Q: What does r²SCAN+rVV10 give for Rb₂TaNiSe₄ [Fddd, #70]?
A: The energy above the ground-state hull is 17 meV atom⁻¹, the cohesive energy is 4.28 eV per atom, the density is 5.06 g/cm^3 and the E_form (SOC) is -1.067 eV per atom.

Q: What does DFT (LDA) give for YTlSTe [R3m, #160]?
A: The softest optical mode frequency at q = 0 (negative if unstable) is 52.06 cm^-1.

Q: What does r²SCAN+U give for Na₂U(PO₄)₂ [P3̄, #147]?
A: The second-order elastic constant C11 is 72.4 GPa, the second-order elastic constant C12 is 25.3 GPa, the second-order elastic constant C13 is 44.2 GPa, the second-order elastic constant C33 is 114 GPa, the second-order elastic constant C44 is 19.3 GPa and the second-order elastic constant C14 is 8.6 GPa.

Task: estimate the r²SCAN with HSE06 band edges result for a zirconium substitutional on scandium in Bi₃ScO₆ [R3̄, #148] (site 3b at 0 0 0.5, in the growth that favours it most) (remark: further charges may be stable).
Answer: energy of defect formation with the Fermi level at the gap centre -0.22 eV

Q: What does r²SCAN+rVV10 give for YTe₂ [P4/nmm, #129]?
A: The DOS at E_F with SOC is 0.16 per eV per atom.

Q: What does hybrid DFT (HSE06) give for a tin substitutional on gallium in LaZn₅Ga₂ [Immm, #71] (1 in 8)?
A: The DOS near E_F (about ±0.4 eV) is 0.223 states/eV per atom.

Q: What does DFT (r2SCAN) give for Y₂Pt₂Ag [P4/mbm, #127]?
A: The energy width ΔE of the hyperbolic window is 0.00 eV and the ⟨ε_2^inter⟩ (800–2500 nm) is 41.

Q: What does DFT (r2SCAN) give for V₂Pd₆Au [C2/m, #12]?
A: The ρλ figure of merit along the worst transport axis is 34.2 ×10⁻¹⁶ Ω m².

Task: estimate the DFT (r2SCAN) result for Cu(IO3)2 [P21] (at 300 K).
Answer: κ_lat 1.6 W m-1 K-1, isotopically pure lattice thermal conductivity 1.6 W m-1 K-1, lattice thermal conductivity at a grain size of 100 nm 1.3 W m-1 K-1, thermal diffusivity of the lattice 0.72 mm²/s, volumetric specific heat at constant volume 2.21 MJ/(m³ K) and heat-capacity-weighted anharmonic phonon linewidth as a percentage of frequency 3.5

Q: What does DFT (PBEsol) give for HfZrMoRh [P4mm] (at 3 GPa)?
A: The cell volume per atom is 17.1 Å³ per atom.

Q: What does DFT (r2SCAN) give for CrSbTe [P213]?
A: The size of the spin moment per chromium atom with spin-orbit interaction included is 3.17 μB, the size of the spin moment per antimony atom with spin-orbit interaction included is 0.18 μB and the total spin mag. moment incl. SO coupling is 3.01 μB per formula unit.

Task: estimate the DFT (r2SCAN) result for Lu₂MoO₆ [C2/c, #15].
Answer: computed band-gap energy 2.05 eV